DFT results

According to HSE03, the AgAl2PtTi2 (11-20) surface in No. 187 (thickness t = 6.6 Å) has a computed band gap of 0.00 eV.
According to r2SCAN, InMgRh2 in No. 225 has a computed band gap of 0.00 eV.
According to rSCAN, AsClS in No. 11 has a computed band gap of 1.35 eV.
According to HSE06, CaPRbS4 in No. 11 has a computed band gap of 3.81 eV.
At the HSE06 level, Ti5Si2C3 in R-3m shows a computed band gap of 0.00 eV.
According to HSE06, Mg3Al2Si3O12 in Ia-3d has a computed band gap of 7.06 eV. As measured, it has a band gap of 8.7 eV (pyrope, 300 K, normal-incidence specular reflectance).
According to GW (G0W0 from r²SCAN), SrSb2SnO6 in R3 (+4.5% uniaxial strain along [0001], other dimensions held) has a computed band gap of 4.85 eV.
According to PBEsol, Mg2Cd3Se5 in R-3m has a computed band gap of 0.24 eV.